Simulation summary

CsK2GaSb2 [Ibam]
functional: r2SCAN+rVV10
E above hull: 43 meV atom⁻¹
cohesive energy Ec: 2.40 eV/atom
density ρ: 3.66 g/cm³
ΔHf (incl. SOC): -0.524 eV/atom

orthorhombic CsSb(SO4)2 [P2_12_12_1]
functional: r2SCAN
E above hull: 0.0 meV atom⁻¹
cohesive energy Ec: 4.28 eV/atom
density ρ: 3.88 g/cm³
ΔHf (incl. SOC): -1.619 eV/atom

trigonal NaSrBiCl6 [P-31c]
functional: r2SCAN+rVV10
E above hull: 38 meV atom⁻¹
cohesive energy Ec: 3.46 eV/atom
density ρ: 3.37 g/cm³
ΔHf (incl. SOC): -1.914 eV/atom

Ba3Ga2Se6 [C2/c]
functional: r2SCAN+rVV10
E above hull: 10 meV atom⁻¹
cohesive energy Ec: 4.31 eV/atom
density ρ: 5.16 g/cm³

triclinic NaAt·2H2O [P-1]
functional: r2SCAN+rVV10
E above hull: 0.0 meV atom⁻¹
density ρ: 3.58 g/cm³
ΔHf (incl. SOC): -1.096 eV/atom

monoclinic Tl3PmSm2S6 [C2/m]
functional: r2SCAN+rVV10
remark: 4f levels left out
E above hull: 0.0 meV atom⁻¹
density ρ: 6.42 g/cm³
ΔHf (incl. SOC): -1.668 eV/atom

monoclinic Rb2PO3 [C2/m]
functional: r2SCAN
E above hull: 39 meV atom⁻¹
cohesive energy Ec: 4.50 eV/atom
density ρ: 3.45 g/cm³

tetragonal Cs2MnBr5 [P4/mmm]
functional: r2SCAN+U+rVV10
E above hull: 36 meV atom⁻¹
density ρ: 4.03 g/cm³

monoclinic C4H12Br4PtS2 [P2_1/c]
functional: r2SCAN+rVV10
E above hull: 0.0 meV atom⁻¹
cohesive energy Ec: 3.63 eV/atom
density ρ: 3.41 g/cm³
ΔHf (incl. SOC): -0.273 eV/atom

orthorhombic Ba(SH)2 [Pnma]
functional: r2SCAN
E above hull: 14 meV atom⁻¹
cohesive energy Ec: 3.63 eV/atom
density ρ: 2.87 g/cm³

cubic PbSn3Te4 [Pm-3m]
functional: r2SCAN+rVV10
E above hull: 5 meV atom⁻¹
cohesive energy Ec: 3.27 eV/atom
density ρ: 6.88 g/cm³
ΔHf (incl. SOC): -0.300 eV/atom

Hg2MnTe3 [P3m1]
functional: r2SCAN+rVV10
E above hull: 17 meV atom⁻¹
cohesive energy Ec: 2.36 eV/atom
density ρ: 6.95 g/cm³
ΔHf (incl. SOC): -0.288 eV/atom

monoclinic Rb2PbSn2S4 [C2/m]
functional: r2SCAN+rVV10
E above hull: 44 meV atom⁻¹
cohesive energy Ec: 3.52 eV/atom
density ρ: 4.69 g/cm³
ΔHf (incl. SOC): -0.825 eV/atom

orthorhombic Sr2EuCu2GaO7 [Ima2]
functional: r2SCAN+U
E above hull: 0.0 meV atom⁻¹
density ρ: 6.18 g/cm³

monoclinic Rb2MnSc2S6 [C2/m]
functional: r2SCAN
E above hull: 31 meV atom⁻¹
cohesive energy Ec: 4.42 eV/atom
density ρ: 3.10 g/cm³

Rb2MnBr4 [I4/mmm]
functional: r2SCAN+U+rVV10
E above hull: 10 meV atom⁻¹
density ρ: 3.82 g/cm³

monoclinic Tl2Ho2USe6 [C2/m]
functional: r2SCAN+rVV10
remark: 4f levels left out
E above hull: 19 meV atom⁻¹
density ρ: 7.14 g/cm³
total magnetic moment without the 4f contribution: 0.00 μB per formula unit
ΔHf (incl. SOC): -1.531 eV/atom

tetragonal RbGeF5 [P4/mmm]
functional: r2SCAN
E above hull: 20 meV atom⁻¹
cohesive energy Ec: 4.14 eV/atom
density ρ: 3.58 g/cm³

Ca2SnSe4 [Cmmm]
functional: r2SCAN+rVV10
E above hull: 51 meV atom⁻¹
cohesive energy Ec: 4.15 eV/atom
density ρ: 4.33 g/cm³
ΔHf (incl. SOC): -1.472 eV/atom

CaLaMgTaO6 [Pc]
functional: r2SCAN
E above hull: 0.0 meV atom⁻¹
cohesive energy Ec: 6.67 eV/atom
density ρ: 6.47 g/cm³
ΔHf (incl. SOC): -3.401 eV/atom

Rb2Ce2MgS6 [C2/m]
functional: r2SCAN+rVV10
E above hull: 61 meV atom⁻¹
cohesive energy Ec: 4.61 eV/atom
density ρ: 3.48 g/cm³

CrCm6Ge2S14 [P1]
functional: r2SCAN
E above hull: 0.0 meV atom⁻¹
cohesive energy Ec: 4.97 eV/atom
density ρ: 7.00 g/cm³
M_tot: 0.00 μB per formula unit
ΔHf (incl. SOC): -1.676 eV/atom

trigonal RbNaPuCl6 [P-31c]
functional: r2SCAN+U
E above hull: 5 meV atom⁻¹
density ρ: 3.06 g/cm³

trigonal SrTiTeO6 [P312]
functional: r2SCAN
E above hull: 0.0 meV atom⁻¹
cohesive energy Ec: 5.32 eV/atom
density ρ: 4.76 g/cm³
ΔHf (incl. SOC): -2.448 eV/atom

Cs3Pm2BiSe6 [C2/m]
functional: r2SCAN+rVV10
remark: 4f levels left out
E above hull: 0.0 meV atom⁻¹
density ρ: 5.64 g/cm³
ΔHf (incl. SOC): -1.640 eV/atom

orthorhombic UMo2O8 [Pban]
functional: r2SCAN+U
E above hull: 0.0 meV atom⁻¹
density ρ: 6.07 g/cm³
experiment: UMo2O8 (sedovite): density = 4.2 g/cm³

tetragonal Ca3ZnON2 [P4/mmm]
functional: r2SCAN
E above hull: 11 meV atom⁻¹
cohesive energy Ec: 4.41 eV/atom
density ρ: 3.57 g/cm³

triclinic MnNbO3 [P-1]
functional: r2SCAN+U
E above hull: 43 meV atom⁻¹
density ρ: 5.53 g/cm³

orthorhombic In3PTe3 [Pmn2_1]
functional: r2SCAN+rVV10
E above hull: 16 meV atom⁻¹
cohesive energy Ec: 3.10 eV/atom
density ρ: 5.51 g/cm³
ΔHf (incl. SOC): -0.382 eV/atom

monoclinic LiInMo2O8 [C2/c]
functional: r2SCAN
E above hull: 0.0 meV atom⁻¹
cohesive energy Ec: 5.29 eV/atom
density ρ: 5.35 g/cm³
experiment: LiInMo2O8 (phase not stated): density = 4.21 g/cm³ (single crystal)

monoclinic Ca2YVO6 [P2_1/c]
functional: r2SCAN
E above hull: 111 meV atom⁻¹
cohesive energy Ec: 6.19 eV/atom
density ρ: 4.28 g/cm³

triclinic Li7MoO6 [P1]
functional: r2SCAN+U
E above hull: 43 meV atom⁻¹
density ρ: 3.16 g/cm³